Calculated properties

Formula, Space group, Functional, Effective longitudinal optical phonon frequency [meV]
RbNa2AuO2, Pnnm, DFT-r2SCAN, 24